Computed values

[r²SCAN+rVV10] TiCoPdAl [F-43m]: cell volume (16 atoms) = 220.2 Å³
[DFT (PBE)] La2CdS4 [I-42d]: cell volume = 670.3 Å³, number of atoms in the cell = 28
[DFT (PBE)] anti-Ruddlesden-Popper Ca4Sb2O [I4/mmm]: volume of the unit cell = 363.0 Å³, number of atoms in the cell = 14
[r2SCAN meta-GGA] Ti3Ni3BeP2 [P-62m]: volume of the conventional unit cell (Z = 1) = 108.0 Å³
[r²SCAN+rVV10] HfW2O6 [P21/c]: unit cell volume (72 atoms) = 820.8 Å³, volume per atom = 11.40 Å³
[mBEEF] Si4Ge3Sn [Amm2]: unit cell volume = 360.8 Å³, number of formula units Z = 2
[r2SCAN meta-GGA] TiReN3 [Cmcm]: conventional cell volume (20 atoms) = 198.6 Å³
[r2SCAN meta-GGA] LiPrTiO4 [P4/nmm]: volume of the unit cell = 169.1 Å³, number of formula units Z = 2
[r²SCAN0] cubic perovskite potassium trifluoromanganate [Pm-3m]: volume of the conventional unit cell = 72.25 Å³, number of formula units Z = 1
[PET-MAD-S 1.6 (machine-learned potential)] In4Ga2Sb3As3 [P-4m2]: cell volume (12 atoms) = 355.1 Å³, volume per atom = 29.59 Å³
[DFT-LDA] cadmium monosulfide (CdS) [P63/mmc]: unit cell volume = 79.14 Å³, number of formula units Z = 2
[PET-OMAD-S (machine-learned potential)] BaYAgS3 [Cmcm]: unit cell volume (24 atoms) = 560.8 Å³
[PET-OMat-S (machine-learned potential)] Cu2CdSiSe3Te [Cm]: volume of the unit cell = 390.2 Å³, number of formula units Z = 2
[PET-OMat-S (machine-learned potential)] InAlPSb [R3m]: unit cell volume (hexagonal axes) = 338.5 Å³, number of formula units Z = 3
[r2SCAN meta-GGA] RbInI4O12 [C2]: volume of the unit cell (36 atoms) = 619.6 Å³
[r2SCAN meta-GGA] WB2P4 [P63mc]: volume of the unit cell = 191.1 Å³, number of atoms in the cell = 14
[HSE06 hybrid DFT] TiIrRhGa [I-4m2]: unit cell volume = 112.5 Å³, number of formula units Z = 2, volume per atom = 14.06 Å³
[rMS-RPBEl] MgHgS2 [P3m1]: cell volume V (4 atoms) = 100.2 Å³, volume per atom = 25.05 Å³
[DFT (PBEsol)] BeZn3S4 [P3m1]: unit cell volume (8 atoms) = 143.9 Å³
[HSE06 hybrid DFT] M-type yttrium orthotantalate: cell volume (Z = 4) = 293.2 Å³, volume per atom = 12.22 Å³
[r²SCAN+rVV10] CsRh4Ge3 [P4/nmm]: cell volume V (Z = 2) = 335.0 Å³
[vdW-DF-cx] A15 Nb3Pb: unit cell volume (8 atoms) = 150.1 Å³
[DFT (PBEsol)] AlB3N3Sb [R3m]: unit-cell volume (hexagonal axes) = 235.4 Å³, number of atoms in the cell = 24, volume per atom = 9.808 Å³
[r2SCAN meta-GGA] Li3NbO3 [P-6m2]: unit-cell volume = 67.20 Å³, number of atoms in the cell = 7